Experiment gives unstrained SnO2 (rutile, P42/mnm) a band gap of 3.5 eV. rutile SnO2 (P42/mnm) (-1.5% biaxial strain in the (100) plane) was studied in WC, where its calculated band gap equals 0.7 eV.
Within DD-r2SCANH with spin-orbit coupling, CsZnScS₃ (Cmcm) is found to have a calculated band gap of 3.8 eV.
K3Ta2BiO9 (P-3m1) was studied in HSE12, where its calculated band gap equals 3.6 eV.
Within LDA+SOC, WC-type ZrSe is found to have a calculated band gap of 0.0 eV.
Mg3NF3 (Pm-3m) was studied in HSE06, where its calculated band gap equals 5.4 eV.
HfZrMo₂ (P4/mmm) (on the lattice of HfTaMo2) was studied in HSE06, where its calculated band gap equals 0.0 eV.
Within HSE06, SnCdTe₂ (P3m1) is found to have a calculated band gap of 0.4 eV.
Within HSE12s, Pb₂Cd₂SnSe₅ (P-1) (at 4 GPa) is found to have a calculated band gap of 0.7 eV.
Within r2SCAN, Cd₃Sn₃Se₅Te (C2/m) is found to have a calculated band gap of 0.0 eV.
CBiO₃ (R-3m) was studied in HSE06+D3, where its calculated band gap equals 2.6 eV.
Ca₂La₂InSnGe₄ (P2/m) was studied in HSE06, where its calculated band gap equals 0.0 eV.
Cs₃Tl₂Br₅Cl₂ (I4/mmm) was studied in r2SCAN+rVV10, where its calculated band gap equals 0.0 eV.
CdZn2S3 (Cc) was studied in DD-r2SCANH, where its calculated band gap equals 3.4 eV.
Mg₃ZnSe₂Te₂ (C2) was studied in PBEsol+D3(BJ), where its calculated band gap equals 2.1 eV.
Within r2SCAN+rVV10, Rb₃PmHo₂Se₆ (C2/m) (remark: 4f levels left out) is found to have a calculated band gap of 2.2 eV.
Measurements on Ga0.75Al0.25As (alloy, F-43m) find a band gap of 1.81 eV (film, 300 K, direct, reflectivity). Ga₃AlAs₄ (Amm2) was studied in mBEEF, where its calculated band gap equals 1.0 eV.
Sn2MnTe2F2 (P-4m2) was studied in HSEsol, where its calculated band gap equals 0.9 eV.
BaCa₂Sn (Cmcm) (+1.6% biaxial strain in the (001) plane, other dimensions held) was studied in PBEsol, where its calculated band gap equals 0.0 eV.
In the lab, Cd2Ta2O7 (Fd-3m) shows a band gap of 3.35 eV. Within TASK, pyrochlore Cd₂Ta₂O₇ is found to have a calculated band gap of 3.6 eV.
Within optB88-vdW, RhBiTe (P2₁3) (at 3 GPa) is found to have a calculated band gap of 0.1 eV.
Within GW (G0W0@HSE06), Na₃Ba₃As₂Bi (P-62m) (at 4.5 GPa) is found to have a calculated band gap of 1.6 eV.
Ba₄InO (I4₁/a) was studied in r2SCAN, where its calculated band gap equals 0.0 eV.
Within r2SCAN, Ag2Cu2TiS4 (I-42m) is found to have a calculated band gap of 1.7 eV.
Within HSE06, alpha-RbN₃ is found to have a calculated band gap of 5.6 eV.